DFT results

MgCuRbS2 in No. 67 by r²SCAN+rVV10 → calculated minimum direct energy gap 2.49 eV
BaSi2O5 in Pnma by DFT-r2SCAN → calculated minimum direct energy gap 5.58 eV
W2PrNaO8 in No. 12 by DFT-HSE06 (remark: 4f levels left out) → calculated minimum direct energy gap 5.21 eV, calculated E_gap with SO coupling 5.15 eV, calculated spin-orbit-corrected direct band-gap energy 5.15 eV
Ba2H3I in No. 164 by DFT-HSE06 → calculated minimum direct energy gap 3.55 eV
chalcopyrite ZnSiAs2 in No. 122 by DFT-HSE06 → calculated minimum direct energy gap 1.77 eV; vs measured: smallest direct gap = 2.12 eV (chalcopyrite, 300 K, A transition, pseudodirect material)
Ti2Cd2BaO7 in No. 44 by DFT-HSE06 → calculated minimum direct energy gap 4.10 eV, calculated E_gap with SO coupling 3.28 eV
WScCa2O6 in No. 12 by DFT-HSE06 → calculated minimum direct energy gap 1.37 eV
CaLuO(BO3) in Pnma by DFT-HSE06 → calculated minimum direct energy gap 6.09 eV, calculated E_gap with SO coupling 6.07 eV, calculated spin-orbit-corrected direct band-gap energy 6.07 eV
Al2ZnSiN4 in No. 121 by DFT-HSE06 → calculated minimum direct energy gap 4.76 eV, ρ 4.09 g/cc
CsMnZr6I14 in Cmce by r²SCAN+rVV10 → calculated minimum direct energy gap 1.16 eV, calculated E_gap with SO coupling 1.09 eV
AgSH in No. 39 by DFT-HSE06 → calculated minimum direct energy gap 2.78 eV, calculated E_gap with SO coupling 2.37 eV
Gd2O6S in No. 15 by DFT-HSE06 → calculated minimum direct energy gap 7.05 eV